[EAM (force field)] TaCo2 in Fd-3m, #227, -3% strain applied along the [111] axis: E_strain = 8.286 meV/atom, σ (uniaxial, tension positive) = -6.822 GPa
[PBEsol+D3(BJ)] Cs5AgCl4 in I4/mmm, #139, uniaxially strained by +1.6% along [001], zero transverse strain: E_strain = 1.025 meV/atom, σ (uniaxial, tension positive) = 0.560 GPa
[DFT-r2SCAN] β-MgMoO4 in C2/m, -2.25% biaxial strain in the (001) plane: E_strain = 8.433 meV/atom, average in-plane normal stress (+ tensile, − compressive) = -4.180 GPa
[GFN1-xTB (tight binding)] ordered Si0.5Ge0.25Sn0.25 in P2/m, #10, +1.5% biaxial strain parallel to (010), zero out-of-plane strain: E_strain = 5.245 meV/atom, average in-plane normal stress (+ tensile, − compressive) = 2.162 GPa
[DFT (LDA)] CdHg2ZnS4 in Cm, #8, -1.5% strain applied along the [100] axis: E_strain = 1.169 meV/atom, σ (uniaxial, tension positive) = -1.057 GPa
[DFT-PBEsol] AuRhGeS4 in Imma, #74, -1.5% biaxial strain parallel to (100): E_strain = 4.592 meV/atom, average in-plane normal stress (+ tensile, − compressive) = -2.616 GPa
[DFT-PBEsol] β-Mg2V2O7, -1% biaxial strain parallel to (010): E_strain = 1.273 meV/atom, average in-plane normal stress (+ tensile, − compressive) = -1.702 GPa
[DFT-r2SCAN] LaAuO2 in R-3m, #166, +1.5% biaxial strain parallel to (0001): E_strain = 4.242 meV/atom, average in-plane normal stress (+ tensile, − compressive) = 2.298 GPa
[PBEsol+D3] Na2InGaH4 in Amm2, #38, +1.6% strain applied along the [001] axis: E_strain = 0.444 meV/atom, σ (uniaxial, tension positive) = 0.563 GPa
[SevenNet-0+D3(BJ) (machine-learned potential)] LiNO3 in R-3c, +1.5% uniaxial strain along [1-100]: E_strain = 0.595 meV/atom, σ (uniaxial, tension positive) = 1.310 GPa
[DFT-PBEsol] MgZrN2 in I41/amd, #141, -3% biaxial strain parallel to (001), zero out-of-plane strain: E_strain = 38.46 meV/atom, average in-plane normal stress (+ tensile, − compressive) = -19.65 GPa
[DFT-HSE06] MnNi5 in P-62m, #189, -2.25% biaxial strain parallel to (0001), zero out-of-plane strain (remark: doubtful): E_strain = 14.18 meV/atom, average in-plane normal stress (+ tensile, − compressive) = -8.745 GPa
[AM05] Ga2Te5 in I4/m, #87, +2.4% strain applied along the [001] axis: E_strain = 2.991 meV/atom, σ (uniaxial, tension positive) = 1.306 GPa
[MACE-MPA-0 (machine-learned potential)] Zr2NbCo2 in Immm, #71, +2.4% biaxial strain parallel to (001): E_strain = 14.30 meV/atom, average in-plane normal stress (+ tensile, − compressive) = 5.329 GPa
[EAM (force field)] TaW7 in P4/mmm, #123, +1% biaxial strain parallel to (100): E_strain = 5.116 meV/atom, average in-plane normal stress (+ tensile, − compressive) = 5.007 GPa
[r²SCAN+D3(BJ)] orthorhombic SiS2, -1% strain applied along the [001] axis: E_strain = 1.078 meV/atom, σ (uniaxial, tension positive) = -1.352 GPa
[MEAM (force field)] CoPt3 in C2/m, #12, +3.6% biaxial strain parallel to (001): E_strain = 34.42 meV/atom, average in-plane normal stress (+ tensile, − compressive) = 10.95 GPa
[DFT-HSE06] Ga3AlP2Sb2 in P3m1, #156, -1% strain applied along the [11-20] axis: E_strain = 0.800 meV/atom, σ (uniaxial, tension positive) = -1.067 GPa
[DFT-r2SCAN] La3Cu3Bi4 in I-43d, #220, +2% strain applied along the [110] axis: E_strain = 3.160 meV/atom, σ (uniaxial, tension positive) = 2.021 GPa
[DFT-r2SCAN] Rh4CuAl5 in P4/mmm, #123, +2.4% biaxial strain parallel to (001), zero out-of-plane strain: E_strain = 20.42 meV/atom, average in-plane normal stress (+ tensile, − compressive) = 9.780 GPa
[SevenNet-l3i5 (machine-learned potential)] Mg2GaBiO6 in R3, #146, -1.5% biaxial strain parallel to (10-10): E_strain = 4.102 meV/atom, average in-plane normal stress (+ tensile, − compressive) = -3.878 GPa
[MACE-MPA-0 (machine-learned potential)] Ca2SnF8 in C2/m, #12, +0.75% shear deformation between [010] and [001]: E_strain = 0.040 meV/atom, τ_shear = 0.116 GPa
[PET-OMat-S (machine-learned potential)] Y2In in P63/mmc, -1.2% uniaxial strain along [1-100]: E_strain = 0.736 meV/atom, σ (uniaxial, tension positive) = -0.717 GPa
[DFT-PBEsol] SrYScTe4 in P2/m, #10, +2.4% biaxial strain parallel to (001), zero out-of-plane strain: E_strain = 10.12 meV/atom, average in-plane normal stress (+ tensile, − compressive) = 1.863 GPa